First-principles data

Crystal	Space group	Theory	Result
TaRe2	P-3m1	PBEsol	resistivity times mean free path, ρλ (mean over directions) 5.811 10⁻¹⁶ Ω m²; resistivity times mean free path, ρλ (in the basal plane) 5.416 10⁻¹⁶ Ω m²; resistivity times mean free path, ρλ (along c) 6.804 10⁻¹⁶ Ω m²; Poisson's ratio (Hill average) 0.309; longitudinal speed of sound in a polycrystal 5.096 km/s; transverse speed of sound in a polycrystal 2.679 km/s
WTaN$_2$	Imm2	PBEsol	density 15.79 g/cm³; mean distance to the nearest neighbour 2.186 Å; lattice constant a 2.895 Å; lattice constant b 5.717 Å; lattice constant c 4.992 Å; mean distance from the W site to its 6 nearest neighbours 2.198 Å